Simulation summary

bilayer Ta2PtS6
functional: r2SCAN+rVV10
remark: this method failed a lab check: work of separation
work of adhesion: 0.344 J m⁻²

TiMnIr6 intermetallic in P-6m2
functional: OFR2
remark: doubtful
E_form: -0.43 eV per atom

monoclinic ZrO2, fluorine substituting for oxygen adjacent to calcium substituting for zirconium
functional: r²SCAN
metastable (0/-) acceptor level above the valence band: 0.06 eV

Mn3WN4 in I-42m
functional: r²SCAN
E_form: -0.64 eV per atom

SrRh2Zn3 in Cmcm
functional: r²SCAN
mean Bader effective charge QB of Sr: 1.39 e
mean Bader effective charge QB of Rh: -0.83 e
mean Bader effective charge QB of Zn: 0.09 e

SnGeSi6 in Pm
functional: GFN1-xTB (tight binding)
largest normal-mode wavenumber at the simulation cell's Brillouin-zone center: 470.1 1/cm
mixing energy relative to GeSi3 and SnSi3 in the Pmm2 structure: -28.25 meV/atom

CuTiSn2Se5 in Cmc21
functional: r2SCAN+rVV10
density of states at the Fermi energy including spin-orbit interaction: 0.21 per eV per atom

NbAlB4 in Immm
functional: r²SCAN
E_form: -0.40 eV per atom